First-principles data

When CuAgB2F10 (P4, tetragonal) is calculated with PBEsol+SOC (remark: another spin order may be lower), the magnetic moment is 0.91 μB per formula unit.

We ran r2SCAN on NaSbO3 (Cmcm, orthorhombic) and found that its total spin moment is 0.00 μB per formula unit.

When CaGeOTeS (P212121) is calculated with HSE06+D3, the total spin moment per formula unit is 0.00 μB.

When Mn3Fe9Co2Ni (Cm, monoclinic) is calculated with r2SCAN (remark: another spin order may be lower), the magnetic moment is 40.16 μB/formula unit.

We ran r2SCAN on GdAuPb (F-43m, cubic) and found that its net moment is 0.00 μB/formula unit.

When SrNiAsH2 (P-6m2) is calculated with r2SCAN, the total spin moment per formula unit is 0.00 μB.

When Pd2PtNi12 (C2/m) is calculated with PBE (remark: another spin order may be lower), the total magnetic moment per formula unit is 8.87 μB.

When Cu2InF6 (Pnnm, orthorhombic) is calculated with r2SCAN, the magnetic moment is 1.00 μB per formula unit.

We ran r2SCAN+rVV10 on CsPa3O2N4 (P-3m1) and found that its total magnetic moment per formula unit is 0.00 μB.

We ran HSE06 on NaV3O7 (Pmmn, orthorhombic) and found that its magnetic moment is 0.00 μB/formula unit.

We ran r2SCAN+rVV10 on Cs2MoO2S2 (C2/c, monoclinic) and found that its magnetic moment is 0.00 μB/formula unit.

We ran r2SCAN on SmGaO3 (R-3c) (remark: 4f moments left out) and found that its net moment per formula unit is 0.00 μB.

We ran r2SCAN+rVV10 on RbPbNpCl6 (P-31c, trigonal) and found that its net moment is 4.00 μB/formula unit.

We ran r2SCAN on La2Pt2In (P4/mbm, tetragonal) and found that its total spin moment is 0.00 μB/formula unit.

We ran r2SCAN on MgAlBO4 (Pc, monoclinic) and found that its total magnetic moment is 0.00 μB/formula unit.

We ran LDA on VSnSe4 (P-3m1, trigonal) (remark: another spin order may be lower) and found that its total magnetic moment per formula unit is 1.07 μB.

We ran r2SCAN on Co4PtMn3 (R3m, rhombohedral) (remark: another spin order may be lower) and found that its total spin moment is 19.30 μB/formula unit.

We ran LDA+U on HMnO2 (Cmcm, orthorhombic) (remark: another spin order may be lower) and found that its total magnetic moment per formula unit is 4.0 μB.

We ran r2SCAN on Sr4HfTiO8 (Pbam, orthorhombic) and found that its net magnetic moment is 0.00 μB per formula unit.

We ran r2SCAN on La3MnAlS7 (P6_3, hexagonal) and found that its magnetic moment per formula unit is 0.00 μB.

When Fe3Co2Mn (P4/mmm, tetragonal) is calculated with PBEsol (remark: another spin order may be lower), the magnetic moment is 11.96 μB/formula unit.

When CuRhP2S6 (P-31c) is calculated with r2SCAN+rVV10, the net moment per formula unit is 0.00 μB.

We ran HISS on Fe2Ni2OsIr7 (Cmm2, orthorhombic) (remark: another spin order may be lower) and found that its magnetic moment is 11.47 μB/formula unit.

When RbPO3 (C2/c, monoclinic) is calculated with r2SCAN, the magnetic moment is 0.00 μB per formula unit.

We ran r2SCAN on MnFeB2 (Pmc21) and found that its magnetic moment per formula unit is 3.87 μB.

We ran r2SCAN on Sc2Ni9Al (P4/mmm, tetragonal) and found that its net magnetic moment is 2.05 μB per formula unit.

When rocksalt LiCl (Fm-3m, cubic) is calculated with r2SCAN, the net moment is 0.00 μB/formula unit.

We ran LDA on Sc3CoMn2 (P4/mmm, tetragonal) (remark: another spin order may be lower) and found that its net moment per formula unit is 3.94 μB.

We ran r2SCAN+rVV10 on CsAmCdPo3 (Cmcm, orthorhombic) and found that its total magnetic moment is 0.00 μB/formula unit.

We ran r2SCAN on Al2SiO4(OH)2 (Pna21) and found that its total magnetic moment per formula unit is 0.00 μB.

We ran PBE on β-MnS (F-43m) (remark: in its own antiferromagnetic order) and found that its total magnetic moment per formula unit is 0.00 μB.

When Ti2ZnN MAX phase is calculated with r2SCAN, the total magnetic moment is 0.00 μB per formula unit.